DFT results

formula & symmetry & case & functional & energy of the cheapest swap of two unlike atoms [eV] \\
\hline
intermetallic Ni₆CuAl & P4/mmm, no. 123 & - & r2SCAN meta-GGA & -0.05 \\
NiPd & R-3m & - & r2SCAN meta-GGA & 0.02 \\
GaSnSbO₆ & P4₂nm, no. 102 & elements: metals & r2SCAN meta-GGA & 0.25 \\
Co₂HfSi (cobalt hafnium silicide) & P6₃/mmc, no. 194 & - & r2SCAN meta-GGA & 1.80 \\
SrSnAs2 & I4/mcm & elements: metals & r²SCAN+rVV10 & 1.98 \\